First-principles data

1. Zr3AuS (Cmcm, no. 63), temperature: 300: Boltzmann equation in PBEsol average phonon linewidth-to-frequency ratio at 300 K from the Boltzmann transport equation with PBEsol 1.10 %, κ_C/(κ_P + κ_C) at T = 300 K (PBEsol phonon BTE) 3.35 %